Computed values

According to HSE06 + SOC, holes in SrPtO3 (Cmcm) has a highest power factor over relaxation time (300 K) of 28 ×10¹⁰ W/(m K² s), a highest power factor over relaxation time (600 K) of 41 ×10¹⁰ W/(m K² s) and a highest power factor over relaxation time (900 K) of 45 ×10¹⁰ W/(m K² s).

At the r²SCAN + SOC level, holes in MgAu2F8 (P21/c, No. 14) (remark: The holes are so heavy that they may hop rather than move in bands, which the calculation assumes) shows a highest power factor over relaxation time (300 K) of 17 ×10¹⁰ W/(m K² s), a highest power factor over relaxation time (600 K) of 20 ×10¹⁰ W/(m K² s) and a highest power factor over relaxation time (900 K) of 19 ×10¹⁰ W/(m K² s).

According to r²SCAN + SOC, electron carriers in rhombohedral BaTiO3 has a highest power factor over relaxation time (300 K) of 22 ×10¹⁰ W/(m K² s), a highest power factor over relaxation time (600 K) of 60 ×10¹⁰ W/(m K² s) and a highest power factor over relaxation time (900 K) of 90 ×10¹⁰ W/(m K² s).

At the HSE06 + SOC level, holes in Zn3TeS2 (Cc, No. 9) shows a highest power factor over relaxation time (with a coefficient of at least 100 microvolt per K, 300 K) of 6.5 ×10¹⁰ W/(m K² s).

At the HSE06 + SOC level, holes in ZnSb2 (P21/c, No. 14) shows a highest power factor over relaxation time (300 K) of 8.2 ×10¹⁰ W/(m K² s), a highest power factor over relaxation time (600 K) of 17 ×10¹⁰ W/(m K² s) and a highest power factor over relaxation time (900 K) of 25 ×10¹⁰ W/(m K² s).

According to HSE06 + SOC, holes in tetragonal Ruddlesden-Popper Sr3Hf2O7 (I4/mmm, No. 139) has a highest power factor over relaxation time (with a coefficient of at least 100 microvolt per K, 300 K) of 9.7 ×10¹⁰ W/(m K² s).

According to r²SCAN + SOC, electron carriers in PbTe2 (Pa-3, No. 205) (remark: The undoped crystal's own electrons and holes change the coefficient by 10 μV/K or more up to 10¹⁹ per cm³ at 300 K, up to 10²⁰ at 600 K and up to 10²¹ at 900 K, and the second set's often at heavier doping and lower temperature too. Those values, of which some even have their sign reversed, hang on the gap, and on giving electrons and holes the same relaxation time. r2SCAN can close a real gap. HSE06 gives these bands no gap) has a highest power factor over relaxation time (300 K) of 20 ×10¹⁰ W/(m K² s), a highest power factor over relaxation time (600 K) of 33 ×10¹⁰ W/(m K² s) and a highest power factor over relaxation time (900 K) of 34 ×10¹⁰ W/(m K² s).

According to HSE06 + SOC, electron carriers in ordered Cd0.5Zn0.5Te (P-4m2, No. 115) has a highest power factor over relaxation time (300 K) of 1.3 ×10¹⁰ W/(m K² s), a highest power factor over relaxation time (600 K) of 3.5 ×10¹⁰ W/(m K² s) and a highest power factor over relaxation time (900 K) of 8.7 ×10¹⁰ W/(m K² s).

At the HSE06 + SOC level, electrons in AgCd2AlS4 (I-42m) shows a highest power factor over relaxation time (300 K) of 1.9 ×10¹⁰ W/(m K² s), a highest power factor over relaxation time (600 K) of 5.1 ×10¹⁰ W/(m K² s) and a highest power factor over relaxation time (900 K) of 9.2 ×10¹⁰ W/(m K² s).

At the HSE06 + SOC level, electron carriers in Li2AlO(BO3) (P21/c, No. 14) shows a highest power factor over relaxation time (300 K) of 3.2 ×10¹⁰ W/(m K² s), a highest power factor over relaxation time (600 K) of 8.8 ×10¹⁰ W/(m K² s) and a highest power factor over relaxation time (900 K) of 16 ×10¹⁰ W/(m K² s).

According to HSE06 + SOC, electron carriers in Zn2Ga2O5 (R3m, No. 160) has a highest power factor over relaxation time (300 K) of 2.1 ×10¹⁰ W/(m K² s), a highest power factor over relaxation time (600 K) of 5.8 ×10¹⁰ W/(m K² s) and a highest power factor over relaxation time (900 K) of 10 ×10¹⁰ W/(m K² s).

At the HSE06 + SOC level, electron carriers in Ag3BiS3 (R3c, No. 161) shows a highest power factor over relaxation time (300 K) of 8.6 ×10¹⁰ W/(m K² s), a highest power factor over relaxation time (600 K) of 18 ×10¹⁰ W/(m K² s) and a highest power factor over relaxation time (900 K) of 25 ×10¹⁰ W/(m K² s).

According to HSE06 + SOC, electron carriers in Y2TiSnO7 (Imma, No. 74) has a highest power factor over relaxation time (300 K) of 4.6 ×10¹⁰ W/(m K² s), a highest power factor over relaxation time (600 K) of 12 ×10¹⁰ W/(m K² s) and a highest power factor over relaxation time (900 K) of 17 ×10¹⁰ W/(m K² s).

At the r²SCAN + SOC level, electron carriers in walstromite (BaCa2Si3O9) shows a highest power factor over relaxation time (300 K) of 2.8 ×10¹⁰ W/(m K² s), a highest power factor over relaxation time (600 K) of 7.6 ×10¹⁰ W/(m K² s) and a highest power factor over relaxation time (900 K) of 13 ×10¹⁰ W/(m K² s).

At the HSE06 + SOC level, holes in AgZn2AlSe4 (I-42m, No. 121) shows a highest power factor over relaxation time (300 K) of 9.1 ×10¹⁰ W/(m K² s), a highest power factor over relaxation time (600 K) of 28 ×10¹⁰ W/(m K² s) and a highest power factor over relaxation time (900 K) of 43 ×10¹⁰ W/(m K² s).

According to HSE06 + SOC, electron carriers in Bi2Ti2O7 (Fd-3m, No. 227) has a highest power factor over relaxation time (300 K) of 16 ×10¹⁰ W/(m K² s), a highest power factor over relaxation time (600 K) of 26 ×10¹⁰ W/(m K² s) and a highest power factor over relaxation time (900 K) of 32 ×10¹⁰ W/(m K² s).